compound; space group; functional; result
orthorhombic Y₃Ag₂Al₉; Immm; DFT (r2SCAN); "Y 4d orbital occupancy per atom 2.3; centre of gravity of the occupied Y 4d states with respect to the Fermi energy -2.26 eV; Ag 4d orbital occupancy per atom 9.7; centre of gravity of the occupied Ag 4d states with respect to the Fermi energy -6.18 eV; Al 3p orbital occupancy per atom 2.3; centre of gravity of the occupied Al 3p states with respect to the Fermi energy -3.41 eV"
hexagonal Zr₆RhSn₂; P6̄2m; DFT (r2SCAN); "Sn 5p orbital occupancy per atom 3.0; centre of gravity of the occupied Sn 5p states with respect to the Fermi energy -2.68 eV"
monoclinic Na₃Tl₃PdBr₈; C2/m; r²SCAN+rVV10; "Tl 6s orbital occupancy per atom 1.9; barycentre of the filled part of the Tl 6s band referenced to the valence band edge Ev -3.76 eV; Tl 6p orbital occupancy per atom 0.8; Pd 4d orbital occupancy per atom 8.9; barycentre of the filled part of the Pd 4d band referenced to the valence band edge Ev -1.84 eV; Br 4p orbital occupancy per atom 5.5"
orthorhombic La₃Ag₅Zn₆; Immm; DFT (r2SCAN); "La 5d orbital occupancy per atom 2.7; centre of gravity of the occupied La 5d states with respect to the Fermi energy -2.11 eV; La 4f orbital occupancy per atom 0.2; centre of gravity of the occupied La 4f states with respect to the Fermi energy -1.56 eV; Ag 4d orbital occupancy per atom 9.8; centre of gravity of the occupied Ag 4d states with respect to the Fermi energy -5.15 eV"
triclinic La₂B₄O₉; P1̄; DFT (r2SCAN); "O 2p orbital occupancy per atom 4.8; barycentre of the filled part of the O 2p band referenced to the valence band edge Ev -2.71 eV"
YSc2Cu4Ge2Si2; Immm; DFT (r2SCAN); "Y 4d orbital occupancy per atom 2.3; centre of gravity of the occupied Y 4d states with respect to the Fermi energy -2.76 eV; Sc 3d orbital occupancy per atom 1.9; centre of gravity of the occupied Sc 3d states with respect to the Fermi energy -2.30 eV; Cu 3d orbital occupancy per atom 9.7; centre of gravity of the occupied Cu 3d states with respect to the Fermi energy -3.68 eV"
tetragonal LaIrAsF; P4/nmm; DFT (r2SCAN); "La 5d orbital occupancy per atom 1.6; centre of gravity of the occupied La 5d states with respect to the Fermi energy -3.66 eV; La 4f orbital occupancy per atom 0.2; centre of gravity of the occupied La 4f states with respect to the Fermi energy -2.60 eV; Ir 5d orbital occupancy per atom 7.8; centre of gravity of the occupied Ir 5d states with respect to the Fermi energy -3.60 eV"
cubic Ce₂Rh₆P; Fm3̄m; DFT (r2SCAN); "Ce 5d orbital occupancy per atom 2.4; centre of gravity of the occupied Ce 5d states with respect to the Fermi energy -2.88 eV; Ce 4f orbital occupancy per atom 1.0; centre of gravity of the occupied Ce 4f states with respect to the Fermi energy -1.54 eV; Rh 4d orbital occupancy per atom 8.2; centre of gravity of the occupied Rh 4d states with respect to the Fermi energy -2.59 eV"
TlLuNb6Cl18; R3; DFT (r2SCAN); "Nb 4d orbital occupancy per atom 3.8; barycentre of the filled part of the Nb 4d band referenced to the valence band edge Ev -3.20 eV; Cl 3p orbital occupancy per atom 5.3; barycentre of the filled part of the Cl 3p band referenced to the valence band edge Ev -4.42 eV"
orthorhombic Sc₆MnPd₅; Immm; DFT (r2SCAN); "Sc 3d orbital occupancy per atom 1.8; centre of gravity of the occupied Sc 3d states with respect to the Fermi energy -2.25 eV; Mn 3d orbital occupancy per atom 5.5; centre of gravity of the occupied Mn 3d states with respect to the Fermi energy -3.56 eV; Pd 4d orbital occupancy per atom 9.3; centre of gravity of the occupied Pd 4d states with respect to the Fermi energy -3.69 eV"
orthorhombic Ag₃B₆O₁₀I; Pnma; DFT (r2SCAN); "Ag 4d orbital occupancy per atom 9.9; barycentre of the filled part of the Ag 4d band referenced to the valence band edge Ev -2.12 eV; B 2p orbital occupancy per atom 1.1; barycentre of the filled part of the B 2p band referenced to the valence band edge Ev -6.47 eV; O 2p orbital occupancy per atom 4.9; barycentre of the filled part of the O 2p band referenced to the valence band edge Ev -4.46 eV"
Rh4ZnGa3; Pmmm; DFT (r2SCAN); "Ga 4p orbital occupancy per atom 2.1; centre of gravity of the occupied Ga 4p states with respect to the Fermi energy -4.58 eV"
SrFe3Si2; P63/mmc; DFT (r2SCAN); "Fe 3d orbital occupancy per atom 6.9; centre of gravity of the occupied Fe 3d states with respect to the Fermi energy -2.47 eV; Si 3p orbital occupancy per atom 3.4; centre of gravity of the occupied Si 3p states with respect to the Fermi energy -3.21 eV"
orthorhombic YPtGe; Imm2; DFT (r2SCAN); "Ge 4p orbital occupancy per atom 3.0; centre of gravity of the occupied Ge 4p states with respect to the Fermi energy -3.38 eV"
tetragonal LaAuIn₃; I4mm; DFT (r2SCAN); "In 5s orbital occupancy per atom 1.1; centre of gravity of the occupied In 5s states with respect to the Fermi energy -5.89 eV; In 5p orbital occupancy per atom 2.2; centre of gravity of the occupied In 5p states with respect to the Fermi energy -3.13 eV"
cubic YFe₄Zn; F4̄3m; DFT (r2SCAN); "Y 4d orbital occupancy per atom 2.7; centre of gravity of the occupied Y 4d states with respect to the Fermi energy -2.36 eV; Fe 3d orbital occupancy per atom 6.8; centre of gravity of the occupied Fe 3d states with respect to the Fermi energy -2.38 eV; Zn 3d orbital occupancy per atom 9.9; centre of gravity of the occupied Zn 3d states with respect to the Fermi energy -7.20 eV"
Ca5MgNi4; C2/m; DFT (r2SCAN); "Ni 3d orbital occupancy per atom 9.1; centre of gravity of the occupied Ni 3d states with respect to the Fermi energy -1.63 eV"
rhombohedral NaPtF₆; R3̄; DFT (r2SCAN); "Pt 5d orbital occupancy per atom 7.0; centre of gravity of the occupied Pt 5d states with respect to the Fermi energy -4.43 eV; F 2p orbital occupancy per atom 5.5; centre of gravity of the occupied F 2p states with respect to the Fermi energy -3.15 eV"
triclinic C₁₄H₁₉NO₃S; P1̄; r²SCAN+rVV10; "C 2p orbital occupancy per atom 2.9; barycentre of the filled part of the C 2p band referenced to the valence band edge Ev -5.28 eV; H 1s orbital occupancy per atom 0.7; barycentre of the filled part of the H 1s band referenced to the valence band edge Ev -5.75 eV; O 2p orbital occupancy per atom 4.6; barycentre of the filled part of the O 2p band referenced to the valence band edge Ev -4.32 eV"
tetragonal Sr₈Sb₅At; I4̄; r²SCAN+rVV10; "Sb 5s orbital occupancy per atom 1.8; barycentre of the filled part of the Sb 5s band referenced to the valence band edge Ev -8.09 eV; Sb 5p orbital occupancy per atom 5.0; barycentre of the filled part of the Sb 5p band referenced to the valence band edge Ev -1.21 eV; At 6p orbital occupancy per atom 5.6; barycentre of the filled part of the At 6p band referenced to the valence band edge Ev -4.39 eV"
triclinic C₉H₁₀N₆O₉Zn; P1̄; r²SCAN+rVV10; "Zn 3d orbital occupancy per atom 10; barycentre of the filled part of the Zn 3d band referenced to the valence band edge Ev -4.30 eV; C 2p orbital occupancy per atom 2.7; barycentre of the filled part of the C 2p band referenced to the valence band edge Ev -5.17 eV; O 2p orbital occupancy per atom 4.6; barycentre of the filled part of the O 2p band referenced to the valence band edge Ev -3.58 eV"
ZrCrSi; I4/mmm; DFT (r2SCAN); "Zr 4d orbital occupancy per atom 3.2; centre of gravity of the occupied Zr 4d states with respect to the Fermi energy -2.04 eV; Cr 3d orbital occupancy per atom 5.0; centre of gravity of the occupied Cr 3d states with respect to the Fermi energy -2.28 eV; Si 3p orbital occupancy per atom 3.1; centre of gravity of the occupied Si 3p states with respect to the Fermi energy -3.07 eV"
rhombohedral GaCrF₆; R3̄; r²SCAN+U; "Ga 4s orbital occupancy per atom 0.4; barycentre of the filled part of the Ga 4s band referenced to the valence band edge Ev -7.29 eV; Ga 4p orbital occupancy per atom 0.5; barycentre of the filled part of the Ga 4p band referenced to the valence band edge Ev -5.18 eV; Cr 3d orbital occupancy per atom 3.8; barycentre of the filled part of the Cr 3d band referenced to the valence band edge Ev -1.99 eV"
Sr2YCu2AlO7; Ima2; r²SCAN+U; "Y 4d orbital occupancy per atom 1.2; barycentre of the filled part of the Y 4d band referenced to the valence band edge Ev -3.37 eV; Cu 3d orbital occupancy per atom 9.2; barycentre of the filled part of the Cu 3d band referenced to the valence band edge Ev -3.75 eV; Al 3p orbital occupancy per atom 0.7; barycentre of the filled part of the Al 3p band referenced to the valence band edge Ev -3.31 eV"